Compound	Symmetry	Theory	Result
PdIrScY	F-43m	r2SCAN	nearest-neighbour bond length d(Sc–Ir) 2.91 Å; nearest-neighbour bond length d(Y–Ir) 2.91 Å; nearest-neighbour bond length d(Y–Pd) 2.91 Å
YSrSe2	R-3m	r2SCAN+rVV10	nearest-neighbour bond length d(Y–Se) 2.90 Å; nearest-neighbour bond length d(Sr–Se) 3.06 Å
Rh3La3Si2	Pnma	r2SCAN	nearest-neighbour bond length d(Rh–Si) 2.40 Å; nearest-neighbour bond length d(La–Rh) 2.79 Å
Na3IO4	Pmn21	r2SCAN	nearest-neighbour bond length d(I–O) 1.86 Å; nearest-neighbour bond length d(Na–O) 2.33 Å
GaGeCl	Cmcm	r2SCAN+rVV10	nearest-neighbour bond length d(Ga–Cl) 2.40 Å; shortest Ge–Ge distance 2.42 Å
NiCuNa2F7	Imma	r2SCAN+U	nearest-neighbour bond length d(Cu–F) 1.89 Å; nearest-neighbour bond length d(Ni–F) 1.95 Å; nearest-neighbour bond length d(Na–F) 2.20 Å
Co2NiPt6	Fmmm	r2SCAN	nearest-neighbour bond length d(Co–Pt) 2.59 Å; nearest-neighbour bond length d(Ni–Pt) 2.61 Å
CuC2N8·H2O	C2/c	r2SCAN	nearest-neighbour bond length d(O–H) 0.97 Å; shortest N–N distance 1.30 Å; nearest-neighbour bond length d(C–N) 1.33 Å; nearest-neighbour bond length d(Cu–N) 1.99 Å
Co4La3Si4	I-43m	r2SCAN	nearest-neighbour bond length d(Co–Si) 2.32 Å; nearest-neighbour bond length d(La–Si) 2.99 Å
Al8Fe4Ti	I4/mmm	r2SCAN	shortest Fe–Fe distance 2.47 Å; nearest-neighbour bond length d(Fe–Al) 2.48 Å; nearest-neighbour bond length d(Ti–Al) 2.85 Å
NiMg2Tl3F9	P-3m1	r2SCAN+U	nearest-neighbour bond length d(Mg–F) 2.03 Å; nearest-neighbour bond length d(Ni–F) 2.05 Å; nearest-neighbour bond length d(Tl–F) 2.87 Å
PtY4Se3	Cmmm	r2SCAN	nearest-neighbour bond length d(Y–Pt) 2.78 Å; nearest-neighbour bond length d(Y–Se) 2.89 Å
Sn2(SO4)F2·H2O	P2_1/c	r2SCAN+rVV10	nearest-neighbour bond length d(H–O) 0.99 Å; nearest-neighbour bond length d(S–O) 1.47 Å; nearest-neighbour bond length d(Sn–F) 2.13 Å; nearest-neighbour bond length d(Sn–O) 2.18 Å
Zr5Ge2Te	I4/mcm	r2SCAN	nearest-neighbour bond length d(Zr–Ge) 2.76 Å; nearest-neighbour bond length d(Zr–Te) 2.99 Å
Ru5FeTi4	P4/mmm	r2SCAN	nearest-neighbour bond length d(Ti–Ru) 2.61 Å; nearest-neighbour bond length d(Fe–Ru) 2.62 Å
Zn2MgBi3O8	P-1	r2SCAN	nearest-neighbour bond length d(Zn–O) 1.89 Å; nearest-neighbour bond length d(Mg–O) 2.06 Å; nearest-neighbour bond length d(Bi–O) 2.08 Å
Mg3Ni7As4	C2/m	r2SCAN	nearest-neighbour bond length d(Ni–As) 2.31 Å; nearest-neighbour bond length d(Mg–Ni) 2.63 Å; nearest-neighbour bond length d(Mg–As) 2.75 Å
SrTl2LiBr5	Cmc2_1	r2SCAN+rVV10	nearest-neighbour bond length d(Li–Br) 2.45 Å; nearest-neighbour bond length d(Sr–Br) 3.00 Å; nearest-neighbour bond length d(Tl–Br) 3.23 Å
TlK3Te4	Immm	r2SCAN+rVV10	shortest Te–Te distance 2.79 Å; nearest-neighbour bond length d(Tl–Te) 3.20 Å; nearest-neighbour bond length d(K–Te) 3.57 Å
PuPdLi4O6	C2	r2SCAN+U	nearest-neighbour bond length d(Li–O) 1.98 Å; nearest-neighbour bond length d(Pd–O) 2.03 Å; nearest-neighbour bond length d(Pu–O) 2.20 Å
CuI2O6	P2_1/m	r2SCAN+rVV10	nearest-neighbour bond length d(I–O) 1.79 Å; nearest-neighbour bond length d(Cu–O) 1.94 Å
MgCa3Sr4	P4/mmm	r2SCAN	nearest-neighbour bond length d(Sr–Mg) 3.62 Å; nearest-neighbour bond length d(Sr–Ca) 4.11 Å
GaPt5Ti	P4/mmm	r2SCAN	nearest-neighbour bond length d(Pt–Ga) 2.55 Å; shortest Pt–Pt distance 2.76 Å; nearest-neighbour bond length d(Ti–Pt) 2.76 Å
ReK2Cl6	P4/mnc	r2SCAN+rVV10	nearest-neighbour bond length d(Re–Cl) 2.36 Å; nearest-neighbour bond length d(K–Cl) 3.26 Å